DFT results

| Crystal | Symmetry | Method | Result |
|---|---|---|---|
| delafossite CuGaO2 | R-3m, no. 166 | DFT-PBEsol | unit-cell volume (hexagonal axes, Z = 3) 130.7 Å³; volume per atom 10.90 Å³ |
| indium telluride InTe | P63/mmc, no. 194 | PBE+D4+SOC | unit-cell volume (8 atoms) 282.3 Å³ |
| ordered Mg0.25Cd0.5Hg0.25Te | Cm, no. 8 | WC | unit-cell volume 550.4 Å³; number of atoms in the cell 16 |
| Ga3AlP2As2 | Cm | DFT (LDA) | unit-cell volume 335.7 Å³; number of atoms in the cell 16 |
| Li2BaAsP | I4mm, no. 107 | PET-MAD-S 1.6 (machine-learned potential) | unit-cell volume (Z = 2) 209.2 Å³ |
| barium zinc nitride Ba2ZnN2 | I4/mmm, no. 139 | DFT-PBE | unit-cell volume 228.7 Å³; number of formula units Z 2 |
| TiMoInC | P63mc | hybrid DFT (HSE06) | unit-cell volume 115.8 Å³; number of atoms in the cell 8 |
| potassium calcium fluoride K2CaF4 | I4/mmm, no. 139 | DFT (LDA) | unit-cell volume (Z = 2) 238.8 Å³ |
| Ni | Fm-3m, no. 225 | DFT-PBE | unit-cell volume 43.51 Å³; number of atoms in the cell 4 |
| La24Ga7TiO48 | Cm | r²SCANh | unit-cell volume (Z = 2) 2523 Å³ |
| Ti-Mo-Ru compound TiMo2Ru | I4/mmm, no. 139 | r²SCAN+SOC | unit-cell volume 241.5 Å³; number of formula units Z 4; volume per atom 15.09 Å³ |
| In2AlPSb2 | I-4m2, no. 119 | DFT-PBEsol | unit-cell volume (Z = 2) 355.0 Å³ |
| WZ InP | - | DFT (r2SCAN) | unit-cell volume 102.9 Å³; number of formula units Z 2 |
| BaB2F8 | P-3m1 | r²SCAN+rVV10 | unit-cell volume 146.4 Å³; number of formula units Z 1; volume per atom 13.31 Å³ |
| Sr-Ga-Al compound SrGa3Al4 | P4/mmm, no. 123 | DFT (LDA) | unit-cell volume (8 atoms) 156.9 Å³ |
| 4H-SiC | P63mc, no. 186 | LAK | unit-cell volume 83.23 Å³; number of atoms in the cell 8; volume per atom 10.40 Å³ |
| magnesium zinc oxide MgZnO2 | Pmc21, no. 26 | DFT (r2SCAN) | unit-cell volume 94.56 Å³; number of formula units Z 2 |
| potassium lithium palladium fluoride KLiPdF6 | P312, no. 149 | DFT-PBEsol | unit-cell volume 136.8 Å³; number of atoms in the cell 9; volume per atom 15.19 Å³ |
| Fe-Co-Pt-Ni compound FeCoPt2Ni4 | C222, no. 21 | DFT (r2SCAN) | unit-cell volume (Z = 2) 194.3 Å³; volume per atom 12.14 Å³ |
| cubic antiperovskite Na3TeH | - | DFT (LDA) | unit-cell volume 98.36 Å³; number of formula units Z 1; volume per atom 19.67 Å³ |
| PbSn4Te5 | R-3m | DFT-PBEsol | unit-cell volume (hexagonal axes) 947.2 Å³; number of atoms in the cell 30 |
| cubic GaP | - | SCAN | unit-cell volume (Z = 4) 162.8 Å³ |
| thallium strontium titanium chloride TlSrTiCl6 | Cc, no. 9 | r²SCAN+U+rVV10 | unit-cell volume 924.8 Å³; number of formula units Z 4 |
| Ta-W-Os compound TaW2Os | P4/nmm, no. 129 | revTPSS | unit-cell volume 126.2 Å³; number of formula units Z 2; volume per atom 15.77 Å³ |
| Ca3Al2O6 | P1 | DFT (r2SCAN) | unit-cell volume 164.6 Å³; number of atoms in the cell 11; volume per atom 14.96 Å³ |
| Sc2ZnB6 | Pbam | DFT (r2SCAN) | unit-cell volume (36 atoms) 345.6 Å³; volume per atom 9.600 Å³ |
| Ag2P2S3Te3 | Cm, no. 8 | DFT-PBEsol | unit-cell volume 471.6 Å³; number of formula units Z 2; volume per atom 23.58 Å³ |
| Y6P2Sb3As | Cm, no. 8 | PET-OMAD-S (machine-learned potential) | unit-cell volume (24 atoms) 609.8 Å³ |
| NaAsSe2 | R-3m, no. 166 | PET-OMat-S (machine-learned potential) | unit-cell volume (hexagonal axes) 284.4 Å³; number of formula units Z 3; volume per atom 23.70 Å³ |
| Al5P4Sb | R3m | DFT (r2SCAN) | unit-cell volume (hexagonal axes) 664.4 Å³; number of formula units Z 3 |
| In3BP2As2 | Pmm2, no. 25 | DFT (r2SCAN) | unit-cell volume (Z = 1) 183.0 Å³; volume per atom 22.88 Å³ |
| GaAl3P3N | Amm2, no. 38 | BEEF-vdW | unit-cell volume 292.5 Å³; number of formula units Z 2 |